First-principles data

Crystal & Space group & Theory & Result \\
\hline
BiTlLiK & R3m & r2SCAN+rVV10 shifted to the HSE06 gap & refractive index perpendicular to the c axis at 589 nm 4.77; refractive index along the c axis at 589 nm 3.69 \\
Bi$_3$SbSe$_6$ & P2$_1$/m & r2SCAN+rVV10 shifted to the HSE06 gap & refractive index along the c axis at 589 nm 4.45; refractive index n at 589 nm for polarisation normal to (100) 5.27; refractive index at 589 nm for light polarized along b 5.43 \\
MnTlF$_6$ & P$\bar{1}$ & r2SCAN+U shifted to the HSE06 gap & principal refractive index at 589 nm approximately along b* 1.62; refractive index at 589 nm for light polarized at 49° to a 1.66; n at 589 nm along the indicatrix axis 24° from the crystallographic c axis 1.73 \\
Pb$_2$NaKBr$_6$ & R3 & r2SCAN+rVV10 shifted to the HSE06 gap & refractive index perpendicular to the c axis at 589 nm 2.10; refractive index along the c axis at 589 nm 2.09 \\
NaLiNpF6 & P-31c & r2SCAN shifted to the HSE06 gap & refractive index perpendicular to the c axis at 589 nm 1.50; refractive index along the c axis at 589 nm 1.46 \\
NpZnBr$_6$ & P$\bar{3}$1m & r2SCAN+rVV10 shifted to the HSE06 gap & refractive index perpendicular to the c axis at 589 nm 2.00; refractive index along the c axis at 589 nm 2.10 \\
Ra3ZnGe2O8 & P-3m1 & r2SCAN shifted to the HSE06 gap & refractive index perpendicular to the c axis at 589 nm 1.89; refractive index along the c axis at 589 nm 1.93 \\
MnCu$_2$O$_4$ & I4$_1$/amd & r2SCAN+U shifted to the HSE06 gap & refractive index perpendicular to the c axis at 589 nm 5.37; refractive index along the c axis at 589 nm 2.61 \\
TbPrNBr$_3$ & C2/m & r2SCAN+rVV10 shifted to the HSE06 gap & refractive index at 589 nm for light polarized at 21° to a 2.11; refractive index at 589 nm for light polarized along b 2.16; n at 589 nm along the indicatrix axis 51° from the crystallographic c axis 2.18 \\
In$_2$CdBaCl$_6$ & R$\bar{3}$ & r2SCAN+rVV10 shifted to the HSE06 gap & refractive index perpendicular to the c axis at 589 nm 1.97; refractive index along the c axis at 589 nm 1.98 \\
MnSnF4 & P-1 & r2SCAN+U shifted to the HSE06 gap & refractive index at 589 nm for light polarized at 54° to a 1.74; refractive index at 589 nm for light polarized at 36° to a 1.77; 589 nm refractive index along an indicatrix axis inclined at 4° to b 1.81 \\
GaInS$_2$ & I4/mcm & r2SCAN shifted to the HSE06 gap & refractive index perpendicular to the c axis at 589 nm 3.11; refractive index along the c axis at 589 nm 3.01 \\
Na3Mn2SbO6 & C2/m & r2SCAN+U shifted to the HSE06 gap & refractive index along c* at a wavelength of 589 nm 1.80; refractive index at 589 nm for light polarized along b 1.88; real part of the refractive index for E ∥ a at 589 nm 1.88 \\
C$_{16}$H$_{12}$Cl$_2$O$_2$S & P$\bar{1}$ & r2SCAN+rVV10 shifted to the HSE06 gap & refractive index at 589 nm for light polarized at 18° to a 1.61; 589 nm refractive index along an indicatrix axis inclined at 21° to b 1.96; n at 589 nm along the indicatrix axis 24° from the crystallographic c axis 2.36 \\
Yb$_2$RaF$_8$ & C2/m & r2SCAN shifted to the HSE06 gap & n at 589 nm along the indicatrix axis 40° from the crystallographic c axis 1.50; refractive index at 589 nm for light polarized at 31° to a 1.51; refractive index at 589 nm for light polarized along b 1.51 \\
AuTeO$_4$ & C2/m & r2SCAN shifted to the HSE06 gap & n at 589 nm along the indicatrix axis 21° from the crystallographic c axis 2.08; refractive index at 589 nm for light polarized at 61° to a 2.34; refractive index at 589 nm for light polarized along b 2.56 \\